Crystal; Space group; Case; Functional; Result
hexagonal Hg1 Rb6 Te4; P6_3mc, hexagonal; -; r²SCAN+rVV10; "density 4.25 g/cm³; energy above competing phases -23 meV/atom; cohesive energy 2.52 eV/atom"
monoclinic Ca2 O9 Rb2 Si3; Pc, monoclinic; -; r²SCAN; energy of formation -3.00 eV per atom
tetragonal P2 Ra1 Ru2; I4/mmm, tetragonal; -; phonons alone in PBEsol, at 300 K; mean free path of electrons at 300 K 12.2 nm
orthorhombic Ge1 Np1 S1; Pmmn, orthorhombic; -; r²SCAN; volume 21.6 Å³ per atom
cubic Cu2 Ga1 Li1; Fm-3m, cubic; -; r²SCAN; net moment 0.00 μB per atom
tetragonal Au2 Sc2 Sn1; P4/mbm, tetragonal; -; r²SCAN; "width of the hyperbolic range of photon energy 0.07 eV; chroma C* 1; lightness L* 81; redness a* 0.00; yellowness b* 1; least plasma energy over polarisations 2.73 eV"
rhombohedral Ge1 Lu2 Te1; R-3m, rhombohedral; -; phonons alone in PBEsol, at 300 K; mean free path of electrons at 300 K 21.4 nm
tetragonal C1 O4 Si1; I4_1md, tetragonal; [110] axis strained uniaxially by +1.2%; r²SCAN; "hole mass (harmonic mean over directions) 2.175 m_e; energy relative to the unstrained cell 0.381 meV/atom; uniaxial stress, positive in tension 1.287 GPa"